| Formula | Space group | Theory | Average volume per atom [Å³ per atom] |
|---|---|---|---|
| V2CoPt3 | Cmmm | r²SCAN | 14.0 |
| HfNbO4 | P-421m | mBEEF | 12.1 |
| trigonal cesium strontium indium iodide CsSrInI6 | P312, #149 | r²SCAN | 53.4 |
| Ag3SbSe2S2 | C2 | r²SCAN+rVV10 | 24.3 |
| Mg3Zn2Se2Te3 | Imm2 | SevenNet-0 (machine-learned potential) | 29.6 |
| tetragonal Ni-Pt-Au compound Ni2Pt9Au | P4/mmm, #123 | r²SCAN | 14.8 |
| B5P3AsSb | R3m | GGA-PBEsol | 13.1 |
| cubic V-Cu compound VCu | Pm-3m, #221 | GGA-PBEsol | 12.4 |